Computed values

When tetragonal thallium indium selenide is calculated with HSE06, the calculated least direct gap is 1.10 eV. Experimentally, TlInSe2 (I4/mcm) has a smallest direct gap of 1.36 eV (TlSe type, single crystal, forbidden direct transition fit, optical absorption).